Calculated properties

Compound	Space group	Functional	Undoped carriers of each sign (900 K) [per cm³]
Ga2Ag2SeS3	C2	r²SCAN + SOC	9.5e+15
NaCl-type AgF	-	HSE06 + SOC	1e+17